* cubic intermetallic YCu4Au [F-43m], 197Au nuclear gamma resonance (NGR) spectrum: DFT-r2SCAN quadrupole splitting (QS) at the Au site 0.00 mm/s
* rhombohedral zirconium indium nitride Zr3InN [R-3c]: DFT-r2SCAN 2p orbital population per N atom (occupied states) 4.1, DOS-weighted average of E − EF over occupied N 2p states -5.17 eV